Ti8Mo2NiPd [I4/mmm]
functional: PET-OMat-S (machine-learned potential)
volume of the conventional unit cell: 379.8 Å³
number of atoms in the cell: 24